According to r2SCAN+U, iron tetrafluoride in C2/c, monoclinic has a magnetization of 0.00 T and a min(E_non-FM) − E_FM of -18.2 meV per magnetic atom. At the r2SCAN+U level, CuMnF4 in C2/m, monoclinic shows a magnetization of 0.63 T and a min(E_non-FM) − E_FM of -63 meV per magnetic atom.